DFT results

P4/nmm CaHBr(001) on Pnma LaRhO3(001) / r2SCAN+rVV10 with HSE06 band edges / VBO (CaHBr relative to LaRhO3) -1.14 eV / CBO (CaHBr relative to LaRhO3) 1.86 eV
PtGaGe in F-43m, #216 / r²SCAN / dip position in the reflection spectrum 490 nm / reflectance at the dip 49 %
Y2CoAuC in P4/mmm, #123 / r²SCAN / magnetization M 0.00 Bohr magnetons per atom
Sc2FeAuC in P4/mmm, #123 / r²SCAN / volume 15.6 A^3/atom
BaSrMn2O5 in P4/mmm, #123, neutral interstitial Sr, 36-atom cell / HSE (remark: not the ground state) / DOS within ~0.4 eV of EF 0.066 states/eV per atom / degree of spin polarisation around EF 100 % / net spin magnetisation per cell 34 μB / maximum spin magnetic moment on a single atom 3.685 μB
Hf3CuAu2Al3 in P-62m / r²SCAN / optical dielectric constant (real part, 633 nm) 4.8 / imaginary part of the dielectric constant at a wavelength of 633 nm 23
Sr2InBi4 in P-4m2, #115 / r2SCAN+rVV10 / In 5s electron count per atom (filled states) 1.2 / mean energy of the filled indium 5s states measured from the Fermi level -5.54 eV / In 5p electron count per atom (filled states) 1.9 / Bi 6s electron count per atom (filled states) 1.8 / mean energy of the filled bismuth 6s states measured from the Fermi level -10.43 eV / Bi 6p electron count per atom (filled states) 3.8
wurtzite GaN in P6_3mc, #186, interstitial F complexed with a C substitutional on N / HSE (remark: C_N–F_i can rearrange into a lower defect; F_i can rearrange into a lower defect) / pairing energy for Fermi energy at mid-gap (> 0 is attractive) 0.41 eV / pairing energy for Fermi energy at the conduction band edge (> 0 is attractive) -0.33 eV / pairing energy for neutral pair from neutral constituents (> 0 is attractive) 2.14 eV